Calculated properties

With r2SCAN, we obtain for RbPF6 (space group R-3) a theoretical smallest valence-to-conduction band separation at the same k-point of 8.57 eV.

Calculations on Li$_2$SO$_4$ (dilithium sulfate) (space group Fddd) with PBEsol yield a theoretical smallest valence-to-conduction band separation at the same k-point of 6.13 eV.

Calculations on trigonal dilithium hexafluorozirconate with HSE06 yield a theoretical smallest valence-to-conduction band separation at the same k-point of 9.13 eV.

With HSE06, we obtain for Cu3PS4 (space group I-42m) a theoretical smallest valence-to-conduction band separation at the same k-point of 2.44 eV, a density of 4.13 g cm⁻³ and an energy relative to competing phases of 8 meV atom⁻¹.

Calculations on magnesium gallium nitride (Mg$_3$Ga$_2$N$_4$) (space group P-3m1) with HSE06 yield a theoretical smallest valence-to-conduction band separation at the same k-point of 2.06 eV.

With HSE06, we obtain for K3Ag3As2 (space group R-3m) a theoretical smallest valence-to-conduction band separation at the same k-point of 1.71 eV.

Calculations on RbZrS$_2$F (space group P2$_1$/m) with HSE06 yield a theoretical smallest valence-to-conduction band separation at the same k-point of 2.64 eV.

With HSE06, we obtain for SrCdAsH (space group P3m1) a theoretical smallest valence-to-conduction band separation at the same k-point of 1.89 eV, a density of 5.31 g cm⁻³ and an energy relative to competing phases of 37 meV atom⁻¹.

With HSE06, we obtain for SnSi$_3$S$_8$ (space group P-4) a theoretical smallest valence-to-conduction band separation at the same k-point of 3.63 eV.

Calculations on lithium lead chloride (Li$_2$PbCl$_6$) (space group P312) with HSE06 yield a theoretical smallest valence-to-conduction band separation at the same k-point of 2.29 eV.

With HSE06, we obtain for BiSnSbO$_6$ (space group P312) a theoretical smallest valence-to-conduction band separation at the same k-point of 3.88 eV.

With HSE06, we obtain for Ca2ScNbO6 (space group R3) a theoretical smallest valence-to-conduction band separation at the same k-point of 5.23 eV.